At the r2SCAN meta-GGA level, the ScCu2O4 (101) surface (I41/a, no. 88) (O termination above O and 3 Cu, from the bulk band edges) shows a CBM depth below vacuum of 6.5 eV.

At the HSE12 level, the AuYSrSe3 (010) surface (P21/m, no. 11) (film thickness 10.2 Å) shows a CBM depth below vacuum of 3.6 eV.